Computed values

We ran r2SCAN on cubic Ti3W (Fm-3m, no. 225) and found that its max. phonon frequency is 249 1/cm, its average phonon frequency ⟨ω⟩ is 153 1/cm, its θD (from mean phonon frequency) is 293 K, its largest phonon DOS gap is 0 1/cm, its vibrational zero-point energy is 28.4 meV per atom and its constant-volume specific heat capacity at 298 K is 0.289 J g⁻¹ K⁻¹.

When monoclinic vanadium dioxide (C2/m, no. 12) is calculated with r2SCAN+U, the max. phonon frequency is 867 1/cm, the maximum ωLO(Γ) is 813 1/cm, the average phonon frequency ⟨ω⟩ is 410 1/cm, the θD (from mean phonon frequency) is 787 K, the largest phonon DOS gap is 0 1/cm and the vibrational zero-point energy is 76.3 meV per atom. In experiments on VO2 (phase not stated), the Debye temperature is 700 K (powder, calorimetric, insulating phase, evaluated at 150 K).

We ran r2SCAN+rVV10 on NiAs-type magnesium telluride (P63/mmc, no. 194) and found that its max. phonon frequency is 311 1/cm, its average phonon frequency ⟨ω⟩ is 140 1/cm, its θD (from mean phonon frequency) is 269 K, its largest phonon DOS gap is 19 1/cm, its vibrational zero-point energy is 26.1 meV per atom and its constant-volume specific heat capacity at 298 K is 0.314 J g⁻¹ K⁻¹.

We ran r2SCAN on Be3P2 (P42/nmc) and found that its max. phonon frequency is 655 1/cm, its average phonon frequency ⟨ω⟩ is 375 1/cm, its θD (from mean phonon frequency) is 720 K, its largest phonon DOS gap is 0 1/cm, its vibrational zero-point energy is 69.8 meV per atom and its constant-volume specific heat capacity at 298 K is 1.06 J g⁻¹ K⁻¹.

We ran r2SCAN on cubic MnRh2Se4 (Fd-3m, no. 227) and found that its max. phonon frequency is 259 1/cm, its maximum ωLO(Γ) is 256 1/cm, its average phonon frequency ⟨ω⟩ is 177 1/cm, its θD (from mean phonon frequency) is 340 K, its largest phonon DOS gap is 0 1/cm and its vibrational zero-point energy is 33.0 meV per atom.

When cubic niobium (Im-3m, no. 229) is calculated with r2SCAN, the max. phonon frequency is 218 1/cm, the average phonon frequency ⟨ω⟩ is 141 1/cm, the θD (from mean phonon frequency) is 270 K, the largest phonon DOS gap is 0 1/cm, the vibrational zero-point energy is 26.2 meV per atom and the constant-volume specific heat capacity at 298 K is 0.258 J g⁻¹ K⁻¹. Measurements on it find a Debye temperature of 275 K (low-temperature value).

We ran r2SCAN on orthorhombic Al2Ca3Si2 (Immm, no. 71) and found that its max. phonon frequency is 430 1/cm, its average phonon frequency ⟨ω⟩ is 206 1/cm, its θD (from mean phonon frequency) is 395 K, its largest phonon DOS gap is 28 1/cm, its vibrational zero-point energy is 38.3 meV per atom and its constant-volume specific heat capacity at 298 K is 0.690 J g⁻¹ K⁻¹.

We ran r2SCAN+rVV10 on Sb2AsSe2 (C2/m) (remark: may be too low, without LO-TO splitting) and found that its max. phonon frequency is 251 1/cm.

When monoclinic Na2O3Ti (C2/c, no. 15) is calculated with r2SCAN, the max. phonon frequency is 859 1/cm, the maximum ωLO(Γ) is 859 1/cm, the average phonon frequency ⟨ω⟩ is 345 1/cm, the θD (from mean phonon frequency) is 661 K, the largest phonon DOS gap is 0 1/cm and the vibrational zero-point energy is 64.1 meV per atom.

When Cs2NaAu3(CN)6 (P63/mmc) is calculated with r2SCAN, the max. phonon frequency is 2225 1/cm, the average phonon frequency ⟨ω⟩ is 433 1/cm, the θD (from mean phonon frequency) is 831 K, the largest phonon DOS gap is 1718 1/cm, the vibrational zero-point energy is 80.5 meV per atom and the constant-volume specific heat capacity at 298 K is 0.341 J g⁻¹ K⁻¹.